DFT (r2SCAN) predicts that a neutral missing O atom in Sr4AlTaO8 in Cmmm (site 4i at 0 0.16 0, O-rich) has a unrelaxed formation energy of 6.84 eV and a change of net moment of 0.0 μB.
DFT (LDA) gives Cs2TiF4Cl2(010) surface in C2/m (3.4 Å film) a surface electron affinity of 3.67 eV.